Within DFT-r2SCAN, In4Au3AgLa2 (P-4m2) is found to have an ε″ (interband, 3 eV) of 11 and an ε″ (interband, 5 eV) of 6.1. PbHgSr (P6_3mc) was studied in r2SCAN+rVV10, where its cell volume per atom equals 29.7 A^3/atom. Within DFT-r2SCAN, AuPO4 (gold(III) phosphate) (C2/c) (remark: doubtful: two programs disagree under PBEsol) is found to have an orientation-averaged linear thermal expansion coefficient αL(300 K) of 6.024 ×10⁻⁶ K⁻¹. Experiment gives CuAlO2 (delafossite, R-3m) a thermal conductivity of 3.5 W/(m K) (298 K) and a thermal conductivity of 3.5 W/(m K) (298 K, bulk material). 2H delafossite cuprous aluminate was studied in DFT-PBEsol, where its min. optical phonon freq. at Γ (imag. as negative) equals 72.54 cm⁻¹, its average κL at 300 K equals 60.92 W/m-K, its κL (⊥ c, 300 K) equals 54.16 W/m-K, its c-axis κ_lat at 300 K equals 74.45 W/m-K and its average lattice thermal conductivity of the isotopically pure crystal at 300 K equals 61.75 W/m-K. Ga2Y5Sb (I4/mcm) was studied in DFT-r2SCAN, where its Y 4d PDOS per atom integrated over occupied states equals 2.0, its DOS-weighted average of E − EF over occupied Y 4d states equals -1.78 eV, its Ga 4s PDOS per atom integrated over occupied states equals 1.2, its DOS-weighted average of E − EF over occupied Ga 4s states equals -6.32 eV, its Ga 4p PDOS per atom integrated over occupied states equals 2.5 and its DOS-weighted average of E − EF over occupied Ga 4p states equals -1.68 eV. Within DFT-r2SCAN, WMo8 (I4/mmm) is found to have an ε″ (interband, 0.5 eV) of 15, an ε″ (interband, 0.75 eV) of 19, an ε″ (interband, 1 eV) of 20, an ε″ (interband, 1.25 eV) of 18, an ε″ (interband, 1.5 eV) of 21 and an ε″ (interband, 2 eV) of 30. The (110) surface of Ca3AlO (Pm-3m) was studied in DFT-PBEsol, where its electron work function equals 2.45 eV. AgLa2P2O (C2/m) was studied in DFT-r2SCAN, where its electron effective mass equals 0.45 m_0. SnMnZnO4 (P4_122) was studied in r2SCAN+U, where its formation energy from the elements equals -1.91 eV/atom. Within DFT-r2SCAN, ScZr2Ag (Pmma) is found to have a Sc 3d partial density of states at the Fermi level per eV per Sc atom of 0.98, a Zr 4d partial density of states at the Fermi level per eV per Zr atom of 0.76 and an Ag 4d partial density of states at the Fermi level per eV per Ag atom of 0.072. AuCuTe4 (P2/c) was studied in r2SCAN+rVV10, where its zz component of the Cu electric-field-gradient tensor in its principal axis system equals -1.08 ×10²¹ V/m², its Cu-site field-gradient asymmetry parameter equals 0.73, its magnitude of e²qQ/h at the Cu site equals 5.76 MHz and its frequency of the uppermost Cu NQR line equals 3.12 MHz. Within DFT-r2SCAN, Ge on C's site next to interstitial C in C (Fd-3m) is found to have a (1+/0) donor level above the valence band of 0.47 eV and a (0/1−) acceptor level above the valence band of 2.58 eV. AgCsC2 (P4_2/mmc) was studied in DFT-HSE06, where its strong-absorption onset (α = 10 μm⁻¹) equals 4.128 eV, its reflectance R at λ = 589 nm equals 7.586 %, its n(589 nm) equals 1.760, its extinction coefficient at 589 nm equals 0.000, its n(193 nm) equals 1.466 and its extinction coefficient at 193 nm equals 0.483. Within DFT-r2SCAN, SnPt2Y (Cmcm) is found to have a bulk resistivity times mean free path along the axis where the product is largest of 34.0 ×10⁻¹⁶ Ω m². Within r2SCAN+rVV10, GaInSe3 (Cc) is found to have an energy above the convex hull of 17 meV atom⁻¹, an E_coh of 3.43 eV/atom and a mass per unit volume of 5.23 g/cm^3. ordered Cs0.5K0.5HS (Pm) (-1% biaxial strain in the (100) plane) was studied in GW (G₀W₀@HSE06), where its calculated E_gap equals 5.78 eV. Mg2Ga2Te2Se3 (P-3m1) (carriers: holes) was studied in a thermal average over PBEsol's bands (fitted to HSE06's, with spin-orbit coupling), where its hole conductivity effective mass (HSE06 bands) equals 0.612 m_0. CrTi2Te6 (C2/m) was studied in r2SCAN+rVV10, where its density of states at the Fermi energy equals 0.25 per eV per atom. Within DFT-r2SCAN, Li2O2 (lithium peroxide) (C2/m) is found to have an rms displacement of Li along the a axis at 298 K of 0.107 angstrom, a square root of the b-axis mean-square displacement of Li at 298 K of 0.113 angstrom, a square root of the c-axis mean-square displacement (MSD) of Li at 298 K of 0.103 angstrom, an rms displacement of O along the a axis at 298 K of 0.092 angstrom, a square root of the b-axis mean-square displacement of O at 298 K of 0.108 angstrom and a square root of the c-axis mean-square displacement (MSD) of O at 298 K of 0.083 angstrom. ordered Mg0.2Zn0.8O (R3m) was studied in DFT-HSE06 (remark: doubtful: it includes the strain energy of another functional's geometry), where its formation energy from the elements equals -1.76 eV/atom. Within DFT-r2SCAN, Cu2YBaO5 (P4/mmm) is found to have a d ln μ/d ln V of the magnetic moment μ of 0.63 and a B of 142 GPa. tetragonal CuAl2(101) on monoclinic MgWO4(010) was studied in r2SCAN+rVV10, where its shortest nearest-neighbor distance across the interface equals 1.81 angstrom and its potential step due to the interface dipole equals 1.20 eV. URa2O4 (Pbam) was studied in DFT-HSE06, where its calculated E_gap equals 1.44 eV. HoTb2Tl3S6 (C2/m) was studied in r2SCAN+rVV10, where its average QTAIM charge of Tl equals 0.62 e, its average QTAIM charge of Tb equals 1.94 e, its average QTAIM charge of Ho equals 1.95 e and its average QTAIM charge of S equals -1.28 e.